Calculated properties

formula & symmetry & system & functional & remark & result \\
\hline
Ge4SnSSe4 & R3m & +2.25% uniaxial strain along [1-100] & PET-MAD-S 1.6 (machine-learned potential) & - & lowest ω$_{opt}$(Γ) (< 0 if imaginary) 37.01 cm-1 \\
Ta$_{3}$Ru$_{5}$B$_{2}$ & P4/mbm & electron carriers & HSE06+SOC & - & thermoelectric power at 300 K and a carrier density of 1e+18 cm⁻³ -6 μV/K; thermoelectric power at 300 K and a carrier density of 1e+19 cm⁻³ -6 μV/K; thermoelectric power at 300 K and a carrier density of 1e+20 cm⁻³ -5 μV/K; thermoelectric power at 300 K and a carrier density of 1e+21 cm⁻³ -1 μV/K \\
Sr$_{3}$Ti$_{2}$O$_{5}$F$_{4}$ & I4/mmm & valence-band holes & r²SCAN+SOC & - & thermoelectric power at 600 K and a carrier density of 1e+18 cm⁻³ 674 μV/K; thermoelectric power at 600 K and a carrier density of 1e+19 cm⁻³ 476 μV/K; thermoelectric power at 600 K and a carrier density of 1e+20 cm⁻³ 279 μV/K; thermoelectric power at 600 K and a carrier density of 1e+21 cm⁻³ 97 μV/K \\
RbCuThS3 & Cmcm & at 300 K & r²SCAN+rVV10 & - & upper cut-off frequency enclosing 50% of the integrated spectral thermal conductivity κ(ω) for 100 nm grains 47 cm-1; upper cut-off frequency enclosing 90% of the integrated spectral thermal conductivity κ(ω) for 100 nm grains 231 cm-1 \\
CaLu$_{2}$ZrSeS$_{5}$ & Cm & - & r²SCAN & - & theoretical band-gap energy 1.75 eV \\
orthorhombic Pt$_{4}$VMnMo$_{2}$ & Cmmm & on the lattice of Ta2MnVPt4 & r²SCAN & doubtful & average nearest-neighbor distance ⟨d$_{NN}$⟩ 2.751 Å; mean distance d$_{avg}$ of the 12 nearest atoms from the Mo site 2.780 Å \\
ScUS4 & C2/m & - & r²SCAN+rVV10 & - & magnetic moment per atom 0.00 μB/atom \\
Mn$_{2}$CoIn & Imm2 & - & r²SCAN & - & manganese 3d density of states at the Fermi energy per eV per manganese atom 0.31; cobalt 3d density of states at the Fermi energy per eV per cobalt atom 0.29; indium 5s density of states at the Fermi energy per eV per indium atom 0.023; indium 5p density of states at the Fermi energy per eV per indium atom 0.20 \\